Q: What does r²SCAN give for RbGe$_{3}$NbO$_{9}$ [#188] (remark: signs depend on the cell's orientation)?
A: The electronic contribution to the Pockels coefficient r$_{22}$ is -0.07 pm/V.

Q: What does r²SCAN give for BiZn$_{2}$SbO$_{6}$ [#146] (remark: signs depend on the cell's orientation)?
A: The electronic contribution to the Pockels coefficient r$_{33}$ is -1.72 pm/V, the electronic contribution to the Pockels coefficient r$_{51}$ is -0.23 pm/V, the electronic contribution to the Pockels coefficient r$_{11}$ is 0.02 pm/V, the electronic contribution to the Pockels coefficient r$_{22}$ is -0.02 pm/V, the electronic contribution to the Pockels coefficient r$_{41}$ is 0.00 pm/V and the electronic contribution to the Pockels coefficient r$_{13}$ is -0.23 pm/V.

Task: estimate the r²SCAN result for LaYO$_{2}$Te [#107] (remark: signs depend on the cell's orientation).
Answer: electronic contribution to the Pockels coefficient r$_{33}$ 0.37 pm/V, electronic contribution to the Pockels coefficient r$_{51}$ -0.22 pm/V and electronic contribution to the Pockels coefficient r$_{13}$ -0.18 pm/V

Q: What does r²SCAN give for Ag3(SO4)F [P-43m] (remark: signs depend on the cell's orientation)?
A: The electronic contribution to the Pockels coefficient r$_{41}$ is -0.16 pm/V.